BaBe2AsP in I4mm by r2SCAN + SOC => SOC-induced split-off energy of the valence band 0.26 eV, spin-orbit-induced spin splitting in the valence band 0.00 meV, conduction-band spin splitting 0.00 meV
Zn13Al3 in Amm2 by r²SCAN => absorptive part of the interband relative permittivity at 0.5 eV 110, absorptive part of the interband relative permittivity at 0.75 eV 65, absorptive part of the interband relative permittivity at 1 eV 56, absorptive part of the interband relative permittivity at 1.25 eV 59, absorptive part of the interband relative permittivity at 1.5 eV 60, absorptive part of the interband relative permittivity at 2 eV 36
Dy3CuSnS7 in P63 by HSE (remark: 4f levels left out) => calculated electronic band gap 2.53 eV
Cu5AlP in P4/mmm by r²SCAN => EFG Vzz (Al) -1.48 ×10²¹ V/m², η of the EFG at Al 0.00, modulus of the aluminum nuclear quadrupole coupling e²Qq/h 5.24 MHz, highest Al NQR frequency 1.57 MHz, EFG Vzz (P) 6.01 ×10²¹ V/m², η of the EFG at P 0.00
TiPN3 in Amm2, at 300 K by r²SCAN => lattice contribution to the thermal conductivity parallel to a 29 W m⁻¹ K⁻¹, κ_lat (b axis) 21 W m⁻¹ K⁻¹, κph ∥ c 10 W m⁻¹ K⁻¹
Li4TaNb3O12 in R3, electrons by HSE06 + SOC => thermopower at 300 K for a doping level of 1e+18 cm⁻³ -712 μV/K, thermopower at 300 K for a doping level of 1e+19 cm⁻³ -514 μV/K, thermopower at 300 K for a doping level of 1e+20 cm⁻³ -318 μV/K, thermopower at 300 K for a doping level of 1e+21 cm⁻³ -142 μV/K
Hf2WFe5B2 in P4/mbm by r²SCAN => resistivity–mean free path product along the worst axis 112 ×10⁻¹⁶ Ω m²
CsSc26C20 in Fm-3m by r²SCAN => bulk modulus B0 118 GPa
Pd2O3 in Cmmm by r²SCAN => Curie–Weiss temperature 31 K
Y3AgO6 in P-1 by r²SCAN => C45 4.7 GPa, C46 -6.3 GPa, C56 -9.5 GPa
BaH2I in Fmmm by r2SCAN+rVV10 => me* 0.63 m_0
Tl3Cr2SbSe6 in C2/m by r2SCAN+rVV10 => calculated band gap in the semiconducting spin channel 0.33 eV